When ordered Ga0.125Al0.875N in No. 8 is calculated with r²SCAN, the computed band gap of the nonpolar reference structure is 4.22 eV.
We ran r²SCAN+U on Cr4OF11 in No. 1 and found that its computed band gap of the nonpolar reference structure is 0.57 eV.
When YCuSnS3 in Ama2 is calculated with r²SCAN, the computed band gap of the nonpolar reference structure is 1.48 eV.
When In2AlN3 in No. 36 is calculated with r²SCAN, the computed band gap of the nonpolar reference structure is 0.94 eV.